Simulation summary

r²SCAN gives Ga2IrRhNi2Ti2 [P-4m2, no. 115] an electric field gradient V_zz at Ti of 0.96 ×10²¹ V/m², an EFG asymmetry parameter η at the Ti site of 0.90, a magnitude of C_Q(Ti) of 5.75 MHz, a highest nuclear quadrupole resonance frequency of titanium of 1.12 MHz, an electric field gradient V_zz at Rh of -0.46 ×10²¹ V/m² and an EFG asymmetry parameter η at the Rh site of 0.83.
r²SCAN+U predicts that MnO(PO4) [C2/c] has an electric field gradient V_zz at Mn of 2.78 ×10²¹ V/m², an EFG asymmetry parameter η at the Mn site of 0.28, a magnitude of C_Q(Mn) of 22.2 MHz, a highest nuclear quadrupole resonance frequency of manganese of 6.55 MHz, an electric field gradient V_zz at P of 0.43 ×10²¹ V/m² and an EFG asymmetry parameter η at the P site of 0.09.
r²SCAN+rVV10 gives ZrInAgBr6 [P-31c, no. 163] an electric field gradient V_zz at Ag of 0.63 ×10²¹ V/m², an EFG asymmetry parameter η at the Ag site of 0.00, an electric field gradient V_zz at In of 0.32 ×10²¹ V/m², an EFG asymmetry parameter η at the In site of 0.00, a magnitude of C_Q(In) of 5.89 MHz and a highest nuclear quadrupole resonance frequency of indium of 0.982 MHz.
r²SCAN gives PdIrV2 [Pmmn, no. 59] an electric field gradient V_zz at V of 2.03 ×10²¹ V/m², an EFG asymmetry parameter η at the V site of 0.82, a magnitude of C_Q(V) of 2.55 MHz, a highest nuclear quadrupole resonance frequency of vanadium of 0.507 MHz, an electric field gradient V_zz at Pd of 2.50 ×10²¹ V/m² and an EFG asymmetry parameter η at the Pd site of 0.50.